r2SCAN+rVV10 gives La6Al2SiSe14 (space group P3) a 11 component of the elastic stiffness tensor in Voigt notation of 96.2 GPa, a 12 component of the elastic stiffness tensor in Voigt notation of 35.0 GPa, a 13 component of the elastic stiffness tensor in Voigt notation of 41.4 GPa, a 33 component of the elastic stiffness tensor in Voigt notation of 75.2 GPa, a 44 component of the elastic stiffness tensor in Voigt notation of 30.5 GPa and a 14 component of the elastic stiffness tensor in Voigt notation of 1.5 GPa.